r2SCAN+rVV10 predicts that Tl2PdCl6 [Fm-3m] has a total magnetic moment per atom of 0.0 Bohr magnetons per atom.
PBE predicts that Zr4Os5Al [P4/mmm] has a total magnetic moment per atom of 0.0 Bohr magnetons per atom.